Calculated properties

When electrons in HgO in P3221 is calculated with PBEsol on HSE06 bands with spin–orbit coupling, the total density-of-states effective mass at 300 K is 1.8 m_0, the effective density of states N_eff at 300 K is 6.2 ×10¹⁹ per cm³, the model-predicted Seebeck coefficient α at a doping level of 1e18 cm⁻³ and T = 300 K is -520 μV K⁻¹, the modeled (S²σ)_max at 300 K is 4.0 μW/(cm K²), the optical dielectric constant is 5.40 and the ε_s is 11.3. We ran HSE06+BSE on monoclinic SrNbSbO6 in Cm, No. 8 and found that its E_b (lowest direct exciton) is 1.080 eV, its lowest bright exciton energy is 3.664 eV and its index of refraction at 589 nm (excitons included) is 2.047. We ran r²SCAN on orthorhombic Y6CoCu5 in Immm, No. 71 and found that its atomic volume is 20.3 Å3/atom. We ran r²SCAN+rVV10 on PdSO3 in C2/m and found that its conduction-band mass along the layers is 0.90 m_0, its electron effective mass for density of states calculations is 1.8 m_0, its conduction-band effective DOS at 300 K is 6.3e+19 cm^-3, its energy separation between the two lowest conduction bands is 1.03 eV, its hole effective mass m_h* is 2.2 m_0 and its hole effective mass parallel to the layers is 1.5 m_0. When tetragonal W6MoCr in P4/mmm, No. 123 is calculated with r²SCAN, the CIE L* is 79, the CIELAB a* is 0.00, the color parameter b* is -2 and the CIELAB chroma C* is 2. When Nb substituting for Co in CsCl-type CoSi in Pm-3m (12.5% Nb) is calculated with PBEsol+DMFT, the max. long-lived d moment (PM state) is 0.253 μB and the largest instantaneous d-electron local moment is 1.687 μB. When the (001) surface plane of triclinic Bi2S6O21 in P-1, No. 2 (terminated by O over O and S, from the bulk band edges) is calculated with HSE, the surface IP is 10.33 eV. When orthorhombic SrYCuTe3 in Cmcm, No. 63 is calculated with r²SCAN+rVV10 shifted to the HSE06 gap, the n_∞ is 2.85, the optical dielectric constant is 8.13, the RI at 589 nm is 3.28, the static electronic birefringence is 0.068, the birefringence at 589 nm is 0.050 and the direct absorption onset at α = 1 μm⁻¹ is 1.87 eV. We ran r²SCAN on orthorhombic BaTm2O4 in Pnma, No. 62 (calculated at 600 K) and found that its median phonon group velocity (heat-carrying modes, κ_max direction) is 2.0 km/s and its κ-weighted median phonon lifetime for transport along the most conductive direction is 3.4 ps. When tetragonal La2Rh3PtSi4 in P-4m2, No. 115 is calculated with r²SCAN, the σ_abs/V for a small spherical nanoparticle in water at λ = 400–700 nm is 20 μm²/μm³ and the σ_abs/V for a small spherical nanoparticle in water at λ = 700–1350 nm is 6.2 μm²/μm³. We ran r²SCAN on cubic Pt3Ga7 in Im-3m, No. 229 and found that its plasma energy is 4.92 eV, its √⟨v_F²⟩ is 8.51 ×10⁵ m/s and its electrical resistivity times electron MFP is 17.8 ×10⁻¹⁶ Ω m². When monoclinic La8CuAl2 in C2/m, No. 12 is calculated with r²SCAN, the mean Bader atomic volume of lanthanum is 30.1 Å³, the mean Bader atomic volume of copper is 28.4 Å³ and the mean Bader atomic volume of aluminum is 34.7 Å³. When monoclinic LiGdYbS3 in C2/m, No. 12 is calculated with r²SCAN, the electric field gradient (EFG) V_zz at lithium nuclei is -0.13 ×10²¹ V/m², the (V_xx − V_yy)/V_zz at the Li site is 0.55, the Li NQCC (absolute value) is 0.128 MHz, the highest-frequency Li NQR line is 0.067 MHz, the electric field gradient (EFG) V_zz at gadolinium nuclei is -1.34 ×10²¹ V/m² and the (V_xx − V_yy)/V_zz at the Gd site is 0.71. When tetragonal ZnGa2GeN4 in I-42m, No. 121 (calculated at 300 K) is calculated with r²SCAN, the lattice thermal conductivity (κ_l) along [100] is 85 W/mK, the b-direction phonon thermal conductivity k_ph is 85 W/mK and the lattice part of the thermal conductivity along c is 89 W/mK. When monoclinic Ga2Se2S in Cc, No. 9 (calculated at 300 K) is calculated with r²SCAN, the lattice thermal conductivity (κ_l) along [100] is 6.1 W/mK, the b-direction phonon thermal conductivity k_ph is 5.2 W/mK and the lattice part of the thermal conductivity along c is 8.2 W/mK. We ran r²SCAN+U on triclinic Mn2NbV3O12 in P1, No. 1 and found that its elastic stiffness constant C24 is -16.7 GPa, its elastic stiffness constant C25 is 12.5 GPa, its elastic stiffness constant C26 is 25.2 GPa, its elastic stiffness constant C34 is -16.5 GPa, its elastic stiffness constant C35 is 16.7 GPa and its elastic stiffness constant C36 is 14.7 GPa. We ran r²SCAN+rVV10 on monoclinic Li2CeNdSe4 in P2/m, No. 10 and found that its net magnetisation (Nd-4f moments not included) is 0.00 μB per formula unit. When monoclinic bismuth triselenide in C2/m, No. 12 is calculated with r²SCAN+rVV10, the electron effective mass is 0.21 m_0. In experiments on Bi2Se3 (R-3m), the electron mass is 0.155 m_e. We ran r²SCAN on tetragonal ZrV2Mn3 in P4/mmm, No. 123 and found that its minimum vanadium–manganese bond distance d_min is 2.56 Å and its minimum zirconium–manganese bond distance d_min is 2.97 Å. We ran r²SCAN+rVV10 on orthorhombic K2PdSe2 in Immm, No. 71 and found that its elastic stiffness constant C44 is 15.6 GPa, its elastic stiffness constant C55 is 7.9 GPa and its elastic stiffness constant C66 is 24.9 GPa. We ran r²SCAN with HSE06 band edges on Co incorporated on the Ti sublattice in rutile titanium(IV) oxide in P42/mnm, No. 136 and found that its number of unpaired electrons in the +1 charge state is 2, its number of unpaired electrons in the 0 charge state is 1, its number of unpaired electrons in the -1 charge state is 0.00, its number of unpaired electrons in the -2 charge state is 3 and its number of unpaired electrons in the -3 charge state is 2. We ran r²SCAN+rVV10 on tetragonal MoSi2(001) on top of rhombohedral NaHF2(01-12) (remark: this method failed a lab check: work of separation) and found that its interface separation energy is 0.329 J m⁻². We ran r²SCAN+U on tetragonal TiVO4 in I41md, No. 109 and found that its ΔH_f is -2.86 eV per atom. When orthorhombic HfZrZn2Ga in Amm2, No. 38 is calculated with r²SCAN, the worst-axis resistivity scaling figure of merit ρ_0 × λ is 23.0 ×10⁻¹⁶ Ω m².